{"compound": "hexagonal YAu4Sn", "space_group": "#191", "method": "PET-OMat-S (machine-learned potential)", "G_VRH [GPa]": 13.63, "E_VRH [GPa]": 38.85, "C11 [GPa]": 134.1, "C12 [GPa]": 115.2, "C13 [GPa]": 54.92, "C33 [GPa]": 102.4}